Calculated properties

[HSE06] rock salt calcium sulfide: total magnetic moment per atom = 0.0 μ_B/atom